{"formula": "Ni1 Os2 Ta1", "sg": "Ama2, no. 40", "xc": "r²SCAN", "crystal density [g/cm³]": 18.26, "cohesive energy E_c [eV atom⁻¹]": 7.41, "electronic DOS g(E_F) [per eV per atom]": 0.64}
{"formula": "Fe1 La3 Pb2 Y3", "sg": "P-62m, no. 189", "xc": "GGA-PBEsol", "crystal density [g/cm³]": 7.28, "electronic DOS g(E_F) [per eV per atom]": 0.83}
{"formula": "O3 Pd1 Sr1", "sg": "Cmcm, no. 63", "xc": "GGA-PBE", "crystal density [g/cm³]": 6.36, "cohesive energy E_c [eV atom⁻¹]": 4.35}
{"formula": "Ca3Sc2Ti3O12", "sg": "P1", "xc": "r²SCAN", "crystal density [g/cm³]": 4.04, "energy relative to competing phases [meV atom⁻¹]": 43, "cohesive energy E_c [eV atom⁻¹]": 6.63}
{"formula": "Cs3 Li1 Pb4", "sg": "Cmcm, no. 63", "xc": "GGA-PBE", "crystal density [g/cm³]": 5.21, "energy relative to competing phases [meV atom⁻¹]": 21, "cohesive energy E_c [eV atom⁻¹]": 2.19}
{"formula": "Rb3LuF6", "sg": "P21/c", "xc": "r²SCAN", "crystal density [g/cm³]": 4.44, "cohesive energy E_c [eV atom⁻¹]": 4.73}
{"formula": "Au2 Ge2 Np1", "sg": "I4/mmm, no. 139", "xc": "r²SCAN", "crystal density [g/cm³]": 12.73, "cohesive energy E_c [eV atom⁻¹]": 4.19, "electronic DOS g(E_F) [per eV per atom]": 0.27}
{"formula": "Al1 Cl4 In1", "sg": "Pnma, no. 62", "xc": "r2SCAN+rVV10", "crystal density [g/cm³]": 2.78, "energy relative to competing phases [meV atom⁻¹]": -34, "cohesive energy E_c [eV atom⁻¹]": 3.55}
{"formula": "Ag1 Te2 Tl1", "sg": "P4/nmm, no. 129", "xc": "r2SCAN+rVV10", "crystal density [g/cm³]": 8.02, "energy relative to competing phases [meV atom⁻¹]": -4, "cohesive energy E_c [eV atom⁻¹]": 2.82, "electronic DOS g(E_F) [per eV per atom]": 0.41}
{"formula": "CeNi2Sn2", "sg": "P4/nmm", "xc": "r²SCAN", "crystal density [g/cm³]": 8.27, "energy relative to competing phases [meV atom⁻¹]": -21, "cohesive energy E_c [eV atom⁻¹]": 4.50, "electronic DOS g(E_F) [per eV per atom]": 0.65}
{"formula": "Bi1 Mg2 Na3 O6", "sg": "C2/m, no. 12", "xc": "r²SCAN", "crystal density [g/cm³]": 5.18, "energy relative to competing phases [meV atom⁻¹]": 71, "cohesive energy E_c [eV atom⁻¹]": 4.12}
{"formula": "vanadium pentoxide", "sg": "Cc, no. 9", "experimental value": "V2O5 (Pmmn): density 3.357 g/cm³, cohesive energy 5.6292 eV per atom (0 K)", "xc": "r²SCAN", "crystal density [g/cm³]": 3.20, "cohesive energy E_c [eV atom⁻¹]": 5.83}